Calculated properties

Crystal	Space group	Theory	Result
In2PBi	I-42d	PET-OMat-S+D3(BJ) (machine-learned potential)	cell volume (Z = 4) 500.5 Å³; volume per atom 31.28 Å³
Hf3NbSi8	C222	r²SCAN	unit cell volume 373.7 Å³; number of atoms in the cell 24
Cd3HgS4	P-43m	PET-OMAD-S (machine-learned potential)	volume of the unit cell 199.0 Å³; number of formula units Z 1; volume per atom 24.87 Å³
Au3Ag	Pmm2	GGA-PBEsol	unit-cell volume (4 atoms) 67.74 Å³; volume per atom 16.93 Å³
Fe2Cu3Ge	P6_3/mmc	r²SCAN	cell volume V (Z = 2) 149.7 Å³
CoNi2Si6	P-3m1	PET-OMat-S (machine-learned potential)	cell volume V 117.5 Å³; number of formula units Z 1
CoNiAl3	Imm2	GGA-PBEsol	volume of the conventional unit cell 129.4 Å³; number of atoms in the cell 10
ScInAlN3	P3m1	PET-OMAD-S (machine-learned potential)	volume of the conventional unit cell (6 atoms) 63.97 Å³
GeSnSi2O8	Pmmm	LDA	cell volume V 108.6 Å³; number of atoms in the cell 12
TiReS4	P-6m2	r2SCAN+D3(BJ)	volume of the conventional unit cell (6 atoms) 110.0 Å³
NbTi3O8	P2/m	GFN1-xTB (tight binding)	cell volume 113.7 Å³; number of formula units Z 1
Ca3Sc	Pbcm	r²SCAN	cell volume V (Z = 16) 2461 Å³
famatinite-type InGa3P4	I-42m	PET-OMAD-S (machine-learned potential)	cell volume V (16 atoms) 341.4 Å³; volume per atom 21.34 Å³
WAlSe4	Cmmm	BEEF-vdW	unit cell volume 278.8 Å³; number of formula units Z 2
C16H18ClN3O	P-1	r2SCAN+rVV10	volume of the unit cell 705.1 Å³; number of formula units Z 2
Ge5C3	P-43m	r²SCAN	cell volume (Z = 1) 115.3 Å³
Ba2AgCu	R3m	r2SCAN+rVV10+SOC	conventional cell volume (hexagonal axes) 454.2 Å³; number of atoms in the cell 12
silicon carbide	Imm2	Tersoff (force field)	conventional cell volume (Z = 6) 125.3 Å³
MgB2CrO6	R-3	PBE+U	unit cell volume (hexagonal axes) 273.3 Å³; number of atoms in the cell 30
Pd2AuTl	P4_2/mmc	GGA-PBEsol	unit cell volume (Z = 4) 271.0 Å³
Ba2PtCu	P2_1/m	r²SCAN	unit cell volume (Z = 2) 246.7 Å³; volume per atom 30.84 Å³
Mo4S3Se4Te	P3m1	rev-vdW-DF2	unit cell volume 240.2 Å³; number of formula units Z 1
GaAlN2	R-3m	mBEEF	unit-cell volume (hexagonal axes) 104.7 Å³; number of formula units Z 3
Cd2Sn2S3Se	R-3m	PET-OMAD-S (machine-learned potential)	unit-cell volume (hexagonal axes, 24 atoms) 532.7 Å³; volume per atom 22.19 Å³
C30H38S12	P-1	r2SCAN+rVV10	unit cell volume (Z = 1) 839.2 Å³; volume per atom 10.49 Å³
C6Cl6	P21/c	PET-OMAD-S+D3(BJ) (machine-learned potential)	cell volume 419.1 Å³; number of atoms in the cell 24
β-barium hexafluorozirconate	-	r²SCAN	conventional cell volume (32 atoms) 479.7 Å³; volume per atom 14.99 Å³
Zr4NiAg	P4/mcc	r²SCAN	cell volume 238.3 Å³; number of atoms in the cell 12
CoNiAl4	P4/nmm	MACE-MPA-0 (machine-learned potential)	volume of the conventional unit cell (12 atoms) 180.6 Å³
Cd5BeS3Te3	Cm	HSE06	cell volume V 665.3 Å³; number of formula units Z 2
In2Al8P5Sb5	Cm	r²SCAN	conventional cell volume 1023 Å³; number of formula units Z 2
K2Na2PdPtAs4	C2/m	vdW-DF2	conventional cell volume 537.4 Å³; number of formula units Z 2